Calculated properties

As₂Se₂S (C2/m) by r2SCAN+rVV10 => electric field gradient Vzz at S 6.07 ×10²¹ V/m², (Vxx − Vyy)/Vzz at the S site 0.25, S quadrupolar coupling constant CQ (absolute value) 10.2 MHz, highest ν_NQR(S) 5.15 MHz